DFT results

r2SCAN predicts that ordered PbS0.4Se0.2Te0.4 (No. 107) (+2% biaxial strain in the (110) plane) has a strain component in the direction normal to (110) of -0.536 %.